First-principles data

Li₄CrRhO₆ (P1, #1) by r2SCAN+U => magnetic moment 0.00 μB/atom
B2 RuGa (210) by r2SCAN+rVV10 => work function 4.51 eV
Al₀.₃₇₅Ga₀.₆₂₅N/AlN heterojunction, coherently strained to (0001)-oriented AlN by HSE06+SOC => electron barrier from the first layer into the second 0.968 eV, calculated first layer's gap 4.133 eV, calculated second layer's gap 5.636 eV
K4TlAgS4 (I222) by HSE06 => calculated band gap 2.36 eV
Sc₅Sb₄Te (I4/m, #87) by r²SCAN => plasma energy (a) 3.1 eV, plasma energy (c) 3.2 eV
MnRh₄Sn₂ (R-3m, #166) by r²SCAN => resistivity times mean free path along worst axis 35.6 ×10⁻¹⁶ Ω m²
Ta₃Co₅B₂ (P4/mbm, #127) by r²SCAN => mean phonon frequency 256 cm-1, Debye temperature of the mean phonon frequency 491 K, widest phonon gap 106 cm-1, zero point energy 47.6 meV/atom, isochoric specific heat at 298 K 0.250 J/(g K)
HgCdSe₂ (Cm, #8), p-type carriers by r2SCAN+SOC (remark: The undoped crystal's own electrons and holes change the coefficient by 10 μV/K or more up to 10¹⁹ per cm³ at 300 K, up to 10¹⁹ at 600 K and up to 10²⁰ at 900 K, and the second set's often at heavier doping and lower temperature too. Those values, of which some even have their sign reversed, hang on the gap, and on giving electrons and holes the same relaxation time. r2SCAN usually makes a gap too narrow. HSE06 gives these bands a gap of 0.54 eV) => Seebeck coefficient at 900 K (doping 1e+18 per cm³) -77 μV/K, Seebeck coefficient at 900 K (doping 1e+19 per cm³) 14 μV/K, Seebeck coefficient at 900 K (doping 1e+20 per cm³) 253 μV/K, Seebeck coefficient at 900 K (doping 1e+21 per cm³) 125 μV/K
Zn₂SnGeP₄ (I-4, #82) by HSE06+SOC => undoped Seebeck coefficient (900 K) -74 μV/K
Mn6NiRh (P4/mmm) by r²SCAN => unscreened plasma energy of free electrons 3.44 eV, least unscreened plasma energy over polarisations 3.18 eV, lowest plasmon 12.04 eV, sunlight absorbed by an opaque piece 42 %, daylight through a 10 nm film 14 %, width of hyperbolic range 0.00 eV
ScAl2N3 (P-6m2), +0.75% uniaxial strain along [1-100] by PBEsol => energy relative to the unstrained cell 0.290 meV/atom, uniaxial stress, positive in tension 1.203 GPa
NH₄BAsO₄F (Cc, #9) by r2SCAN+rVV10 and r2SCAN => elastic constant (C11) 71.6 GPa, elastic constant (C12) 41.4 GPa, elastic constant (C13) 21.8 GPa, elastic constant (C22) 107 GPa, elastic constant (C23) 19.7 GPa, elastic constant (C33) 53.0 GPa
LaFe₂In₂B (P4/mmm, #123) by SOGGA => volume 16.6 Å³/atom
Ag₂Rh₅ (I4/mmm, #139), +3% strain along [001], no Poisson relaxation by r²SCAN => lowest optical phonon at the zone centre (negative if imaginary) 56.28 cm⁻¹
TiPt₄Zn₃ (Pmma, #51) by r²SCAN => calculated band gap 0.00 eV
TlCu₂AlTe₄ (I-42m, #121) by HSE06 => calculated band gap 0.40 eV